Calculated properties

crystal, space group, case, functional, remark, result
BaO3, #41, -, GW (G₀W₀@r2SCAN), -, theoretical least direct gap 5.63 eV; quasiparticle weight at valence top 0.77; quasiparticle weight at conduction bottom 0.82; theoretical band gap with spin-orbit coupling 5.63 eV; theoretical least direct gap with spin-orbit coupling 5.63 eV
Pd5Cu, #12, -, r2SCAN with spin–orbit coupling, -, "orbital moments (spins along b, Cu) 0.003 μB"
Sr2PtN2, I4/mmm, -, r2SCAN meta-GGA, -, distance to the next valence band of its spin 0.55 eV
K3Ag2HP4O14, #2, -, r2SCAN shifted to the HSE06 gap, -, theoretical onset above band gap 0.01 eV; onset of direct absorption at 10 per μm 2.48 eV; direct absorption at 589 nm 0.00 per μm; efficiency of an ideal solar cell 0.5 μm thick by direct absorption 9.7 %
Sc2SnS, #160, -, r2SCAN meta-GGA, -, width of hyperbolic range 0.00 eV; mean interband ε2 from 800 to 2500 nm 24
α-aluminium oxide, -, Mg_{Al}–Ge_{Al} complex, PBE0, some electrons of Ge_Al–Mg_Al(-3) may be the host's own; some electrons of Ge_Al–Mg_Al(-4) may be the host's own, transition level above valence band (-3/-4) 8.46 eV
CrB-type molybdenum monoboride, -, at 600 K, r2SCAN meta-GGA, "metallic, and in good metals electrons carry most of the heat; by r2SCAN, their part is 58 W/(m K) at 300 K; the lattice part leaves out scattering by electrons, so may be too high", lattice thermal conductivity (a) 24 W/(m K); lattice thermal conductivity (b) 19 W/(m K); lattice thermal conductivity (c) 22 W/(m K)
La4Sn5Si2, #10, -, r2SCAN meta-GGA, -, theoretical band gap 0.00 eV
Ba2InGaO5, #74, electrons as charge carriers, r2SCAN with spin–orbit coupling, -, highest power factor over relaxation time (300 K) 2.2 ×10¹⁰ W/(m K² s); highest power factor over relaxation time (600 K) 6.1 ×10¹⁰ W/(m K² s); highest power factor over relaxation time (900 K) 11 ×10¹⁰ W/(m K² s)
CsNa2BiBr6, R3, -, r2SCAN+rVV10, -, energy above hull 43 meV/atom; cohesive energy 2.90 eV/atom; density 4.22 g/cm³; formation energy with spin-orbit coupling -1.414 eV/atom
Ag2PbZrCl8, #2, -, r2SCAN+rVV10, -, distance to the next valence band 0.16 eV
TiPd9Zn2, #123, -, r2SCAN meta-GGA, -, theoretical band gap 0.00 eV
BaYBr4, #15, -, r2SCAN+rVV10, -, field gradient Vzz (Ba) 6.46 ×10²¹ V/m²; field gradient's asymmetry (Ba) 0.57; quadrupole coupling size (Ba) 36.9 MHz; highest NQR line (Ba) 19.4 MHz; field gradient Vzz (Y) -8.04 ×10²¹ V/m²; field gradient's asymmetry (Y) 0.08
RbCeCdS3, Cmcm, -, r2SCAN+rVV10, -, largest spin moment within a sphere 1.00 μB; best other order less best altermagnet -0.3 meV per magnetic atom
Mg2Zn3Sn6 (130) surface, #63, -, r2SCAN meta-GGA, -, work function 4.23 eV
Rb3Ce2PaTe6, #12, -, r2SCAN+rVV10, -, "sizes of spin moments (with spin-orbit coupling, Ce) 1.15 μB; sizes of spin moments (with spin-orbit coupling, Pa) 1.31 μB; net spin moment (with spin-orbit coupling) 3.88 μB per formula unit"